Within r²SCAN, monoclinic lithium oxalate (Li₂C₂O₄) in P2₁/c, #14 is found to have a unit cell volume of 148.8 Å³ and a number of atoms in the cell of 16.
CsCl-type LiPd was studied in HSE06, where its unit cell volume equals 26.32 Å³ and its number of atoms in the cell equals 2.
Within r²SCAN, rhombohedral Au₃NbS₃Se in R3m, #160 is found to have a unit cell volume (hexagonal axes, Z = 3) of 629.1 Å³.
tetragonal nickel platinum sulfide NiPtS₂ in P4₂/m, #84 was studied in r²SCAN, where its unit cell volume equals 253.6 Å³ and its number of formula units Z equals 4.
monoclinic Au₂GeS₃TeZn in Cm, #8 was studied in optPBE-vdW, where its unit cell volume equals 393.2 Å³ and its number of formula units Z equals 2.
Within vdW-DF3-opt2, CaCuGeSi2 in I4mm is found to have a unit cell volume of 175.7 Å³, a number of formula units Z of 2 and a volume per atom of 17.57 Å³.
Within GFN1-xTB (tight binding), tetragonal ordered PbS₀.₂₅Se₀.₇₅ in I4/mmm, #139 (remark: doubtful: the cells may differ in a second way, such as a distortion that only some of them made, so their differences needn't come from the stated change) is found to have a unit cell volume of 809.0 Å³ and a number of atoms in the cell of 32.
scheelite-type PWO in I4₁/a, #88 was studied in rev-vdW-DF2, where its unit cell volume equals 364.6 Å³ and its number of atoms in the cell equals 24.
Within r²SCAN, orthorhombic hafnium titanium nitride HfTi₂N in Cmc2₁, #36 is found to have a unit cell volume of 237.8 Å³, a number of formula units Z of 4 and a volume per atom of 14.86 Å³.
Within r²SCAN, orthorhombic AgCNS in Pnnm, #58 is found to have a unit cell volume of 323.9 Å³, a number of atoms in the cell of 16 and a volume per atom of 20.25 Å³.
Within PET-OMat-S (machine-learned potential), monoclinic intermetallic CoMnNi₄ in Pm, #6 is found to have a unit cell volume of 66.79 Å³ and a number of formula units Z of 1.
Within r²SCAN, triclinic C₉F₆NaSc₇Ta₄W in P1, #1 is found to have a unit cell volume of 354.2 Å³ and a number of atoms in the cell of 28.
Within SevenNet-0 (machine-learned potential), cubic intermetallic ScRuCd₂ in Fm-3m, #225 is found to have a unit cell volume (16 atoms) of 304.0 Å³ and a volume per atom of 19.00 Å³.
Within r²SCAN, monoclinic AsIn₂PS₄Se₄ in C2, #5 is found to have a unit cell volume of 662.1 Å³ and a number of formula units Z of 2.
Within r²SCAN, tetragonal lithium manganese telluride LiMnTe₂ in I4₁/amd, #141 is found to have a unit cell volume (Z = 4) of 389.8 Å³.
Within r²SCAN, monoclinic hafnium zirconium titanium oxide Hf₂ZrTiO₈ in C2/m, #12 is found to have a unit cell volume of 288.2 Å³, a number of formula units Z of 2 and a volume per atom of 12.01 Å³.
Within r²SCAN, orthorhombic F₂LiO₄Sb₃ in Amm2, #38 (remark: doubtful: two programs disagree under PBEsol) is found to have a unit cell volume (20 atoms) of 314.5 Å³.
Within PBEsol, monoclinic ordered AgSe₀.₅S₁.₅ in Cc, #9 is found to have a unit cell volume of 509.9 Å³, a number of atoms in the cell of 24 and a volume per atom of 21.25 Å³.
Within r2SCAN+rVV10, triclinic C₂₆H₂₆N₂S₄ in P1, #1 is found to have a unit cell volume (Z = 1) of 577.1 Å³.
monoclinic calcium nitride Ca₃N₄ in C2/m, #12 was studied in r²SCAN, where its unit cell volume equals 215.9 Å³ and its number of formula units Z equals 2.
Within r²SCAN, hexagonal C₂GeInMo₄ in P-6m2, #187 is found to have a unit cell volume (Z = 1) of 111.8 Å³.
Within HSE06+D3, tetragonal thallium tantalum oxide TlTaO₄ in I4₁/a, #88 is found to have a unit cell volume (24 atoms) of 283.2 Å³.
Within r²SCAN, cubic lithium iron nickel germanide LiFeNiGe in F-43m, #216 is found to have a unit cell volume (16 atoms) of 190.4 Å³.
Within HSE06, Na2SO4 in I-42m is found to have a unit cell volume of 226.4 Å³, a number of atoms in the cell of 14 and a volume per atom of 16.17 Å³.